At the DFT-HSE06 level, a random alloy of Ta0.5Nb1.5O5 (C2/c) shows a calculated band gap of 4.18 eV.
Measurements on AgSbO3 (phase not stated) find a band gap of 2.58 eV. At the DFT-r2SCAN level, AgSbO3 (F-43m) shows a calculated band gap of 0.81 eV.
At the DFT-r2SCAN level, CaPb (P4/mmm) shows a calculated band gap of 0.00 eV.
In experiments on unstrained LaAlO3 (perovskite, R-3c), the band gap is 5.6 eV. At the DFT-r2SCAN level, rhombohedral LaAlO3 (+1.6% biaxial strain in the (10-10) plane) shows a calculated band gap of 4.26 eV.
At the DFT-r2SCAN level, Mn2AlSi (I4/mmm, tetragonal) (no spin) shows a calculated band gap of 0.00 eV.
According to PBEsol+DMFT, MoSi2 (P6_422, hexagonal) (on the lattice of TaSi2) has a calculated band gap of 0.00 eV.
At the DFT-HSE06 level, Ba3Y2H2O5 (Imm2, orthorhombic) shows a calculated band gap of 4.80 eV.
According to DFT-HSE06, BaCeSe4 (C2/m, monoclinic) has a calculated band gap of 0.00 eV.